Calculated properties

rhombohedral CdBON (space group R-3c, rhombohedral) / DFT (r2SCAN) / unit cell volume (hexagonal axes) 774.7 Å³ / number of atoms in the cell 72
monoclinic strontium orthoplumbate (space group P2_1/m, monoclinic) / AM05 / volume of the unit cell (Z = 2) 266.3 Å³
hexagonal Ru2B (space group P-6m2, hexagonal) / DFT (r2SCAN) / unit cell volume 67.56 Å³ / number of atoms in the cell 6
triclinic C8H8Br2N2OSTe (space group P-1, triclinic) / r2SCAN+rVV10 / cell volume V 578.7 Å³ / number of atoms in the cell 46 / volume per atom 12.58 Å³
orthorhombic Sr2Ag2AsPO8 (space group Amm2, orthorhombic) / DFT (r2SCAN) / volume of the unit cell 409.6 Å³ / number of formula units Z 2
orthorhombic Cu2InGa3Te8 (space group F222, orthorhombic) / DFT (r2SCAN) / cell volume 1704 Å³ / number of atoms in the cell 56
rhombohedral NbMoAl10 (space group R-3, rhombohedral) / DFT (PBEsol) / cell volume V (hexagonal axes, 36 atoms) 561.4 Å³
tetragonal Y3Ru2Ni (space group P4/mmm, tetragonal) / DFT (r2SCAN) / volume of the unit cell 116.4 Å³ / number of formula units Z 1